TaRu7 (P-6m2) | r2SCAN meta-GGA | pressure shift rate of the highest-frequency vibrational mode: 2.1 cm-1/GPa | mode Grüneisen parameter γ(ω_max): 2.91 | lowest Grüneisen parameter among modes from 50 cm-1 upward: 1.8 | bulk modulus: 312 GPa
YAlGeO5 (Pbam), biaxially strained by +4.5% in the (010) plane, cell otherwise fixed | DFT (PBEsol) (remark: doubtful) | direction-averaged hole mass mh (harmonic mean): 1.526 m_e
SrPtF6 (R-3m) | r2SCAN meta-GGA | atomic volume: 13.3 Å³/atom
Na2Co(SeO4)2·2H2O (P-1) | r2SCAN+U | O rms displacement from equilibrium along a, ⟨u_a²⟩^(1/2), at 298 K: 0.117 angstrom | rms displacement of O along the b axis at 298 K: 0.120 angstrom | rms thermal displacement of O atoms parallel to c at 298 K: 0.117 angstrom